| formula | space group | theory | real part of the dielectric function at 633 nm | imaginary part of the dielectric constant at a wavelength of 633 nm |
|---|---|---|---|---|
| Pt₂PdSb | P4/mmm, No. 123 | DFT-r2SCAN | 24 | 33 |
| SrCaGa₂Sn₂ | P6₃/mmc, No. 194 | DFT-r2SCAN | 16 | 33 |
| TaNbPd | I4mm, No. 107 | DFT-r2SCAN | -5.4 | 29 |
| Ni₅Pd | Cmmm, No. 65 | DFT-r2SCAN | -17 | 22 |
| hessite (Ag₂Te) | - | DFT-r2SCAN | 15 | 12 |
| CaMgAg₄ | P6/mmm, No. 191 | DFT-r2SCAN | -19 | 9.0 |
| V₆Mo₅Sn | Immm, No. 71 | DFT-r2SCAN | -1.8 | 30 |
| Cr2RhPt | I-4m2 | DFT-r2SCAN | -5.0 | 33 |
| La₅ScAg₄ | P4/mmm, No. 123 | DFT-r2SCAN | -3.3 | 13 |
| Pt₅SiAs | P4/mmm, No. 123 | DFT-r2SCAN | 1.1 | 36 |
| SrCa₃Mg₈ | R3m, No. 160 | DFT-r2SCAN | -15 | 5.0 |
| IrPt₅ | C2/m, No. 12 | DFT-r2SCAN | -26 | 24 |
| CaY₂Au₃In₃ | Amm2, No. 38 | DFT-r2SCAN | -2.1 | 23 |
| YTa2Si2 | I4/mmm | DFT-r2SCAN | 4.9 | 24 |
| LuIn₂Sn | P4/mmm, No. 123 | DFT-r2SCAN | -15 | 26 |
| ScFeRu | Imma | DFT-r2SCAN | -5.4 | 26 |
| CrCu₇ | Fm-3m, No. 225 | DFT-r2SCAN | -14 | 18 |
| CrFe₂GaC | P4/mmm, No. 123 | DFT-r2SCAN | 3.7 | 19 |
| Sc₃HfBi₄ | Cmmm, No. 65 | r2SCAN+rVV10 | 11 | 17 |
| In3GeO6 | Cmc21 | DFT-r2SCAN | 0.57 | 0.47 |
| TiWB₃ | Cmcm, No. 63 | DFT-r2SCAN | -0.30 | 21 |
| LaRh₂Pd₃ | Cmmm, No. 65 | DFT-r2SCAN | -8.3 | 25 |
| SrCaGa₄ | Immm, No. 71 | DFT-r2SCAN | -0.31 | 20 |
| TaNb₂C₂ | Immm, No. 71 | DFT-r2SCAN | 5.8 | 22 |
| Hf2FeRu | P4/mmm | DFT-r2SCAN | 7.9 | 20 |
| Sc₄AlSnN | Cmcm, No. 63 | DFT-r2SCAN | 2.3 | 14 |
| Th(BH4)3 | Fm-3c | DFT-r2SCAN | 0.07 | 0.13 |
| skutterudite CaFe₄P₁₂ | - | DFT-r2SCAN | 19 | 4.7 |
| HfPtAl₅ | P4/mmm, No. 123 | DFT-r2SCAN | -2.1 | 20 |
| YFeRu | Imma, No. 74 | DFT-r2SCAN | -3.7 | 24 |
| TiSnS₃ | P2₁/m, No. 11 | r2SCAN+rVV10 | 3.9 | 8.7 |
| Ca₃CuAu₆Ge₄ | Imm2, No. 44 | DFT-r2SCAN | -1.0 | 20 |